Computed values

CsK2PdF5 [#127], p-type carriers by HSE06+SOC (remark: The holes are so heavy that they may hop rather than move in bands, which the calculation assumes) → Seebeck coefficient at 300 K (doping 1e+18 per cm³) 799 μV/K, Seebeck coefficient at 300 K (doping 1e+19 per cm³) 600 μV/K, Seebeck coefficient at 300 K (doping 1e+20 per cm³) 402 μV/K, Seebeck coefficient at 300 K (doping 1e+21 per cm³) 203 μV/K
SrS3 [#113], p-type carriers by r2SCAN+SOC → Seebeck coefficient at 300 K (doping 1e+18 per cm³) 700 μV/K, Seebeck coefficient at 300 K (doping 1e+19 per cm³) 502 μV/K, Seebeck coefficient at 300 K (doping 1e+20 per cm³) 307 μV/K, Seebeck coefficient at 300 K (doping 1e+21 per cm³) 140 μV/K